DFT results

| Formula | Symmetry | Case | Theory | Result | experiment |
|---|---|---|---|---|---|
| Ga2Pt3Na | P6/mmm, no. 191 | element: Na | PBEsol, harmonic | ratio of the lowest phonon gap's upper edge to its lower (1 if there is no gap) by PBEsol 1.31; zero-point energy by PBEsol 24.4 meV per atom; vibrational entropy at 298 K by PBEsol 241.8 J/(mol K); mean frequency of Na's vibrations by PBEsol 127 cm⁻¹; mean force constant of Na by PBEsol 25 N/m; root-mean-square displacement of Na along one axis at 0 K by PBEsol 0.084 Å | - |
| Pb3Ca | Pm-3m, no. 221 | - | PBEsol, harmonic | ratio of the lowest phonon gap's upper edge to its lower (1 if there is no gap) by PBEsol 1.52; zero-point energy by PBEsol 14.6 meV per atom; vibrational entropy at 298 K by PBEsol 208.8 J/(mol K) | - |
| Fe3Al | Fm-3m | - | PBEsol, harmonic | ratio of the lowest phonon gap's upper edge to its lower (1 if there is no gap) by PBEsol 1.17; zero-point energy by PBEsol 44.6 meV per atom; vibrational entropy at 298 K by PBEsol 99.2 J/(mol K) | - |
| Al2BiSe4 | P4/nnc, no. 126 | - | PBEsol, harmonic | ratio of the lowest phonon gap's upper edge to its lower (1 if there is no gap) by PBEsol 1.4; zero-point energy by PBEsol 32.5 meV per atom; vibrational entropy at 298 K by PBEsol 254.8 J/(mol K) | - |
| wurtzite MgSe | P63mc | - | PBEsol, harmonic | ratio of the lowest phonon gap's upper edge to its lower (1 if there is no gap) by PBEsol 1.574; zero-point energy by PBEsol 34.4 meV per atom; vibrational entropy at 298 K by PBEsol 66.8 J/(mol K) | MgSe (phase not stated): standard entropy 62.8 J/(mol K) (298 K) |
| GaSe (gallium selenide) | Pbca, no. 61 | - | PBEsol, harmonic | ratio of the lowest phonon gap's upper edge to its lower (1 if there is no gap) by PBEsol 1.09; zero-point energy by PBEsol 28.4 meV per atom; vibrational entropy at 298 K by PBEsol 73.2 J/(mol K) | GaSe (phase not stated): standard entropy 16.8 cal/(mol K) (298 K) |
| AgSbSe | Pmn2_1, no. 31 | - | PBEsol, harmonic | ratio of the lowest phonon gap's upper edge to its lower (1 if there is no gap) by PBEsol 1.06; zero-point energy by PBEsol 20.3 meV per atom; vibrational entropy at 298 K by PBEsol 136.2 J/(mol K) | - |
| double perovskite ScBa2SbO6 | - | - | PBEsol, harmonic | ratio of the lowest phonon gap's upper edge to its lower (1 if there is no gap) by PBEsol 1.13; zero-point energy by PBEsol 56.2 meV per atom; vibrational entropy at 298 K by PBEsol 230 J/(mol K); frequency of the octahedra's tilt (negative if imaginary) by PBEsol 102 cm⁻¹ | - |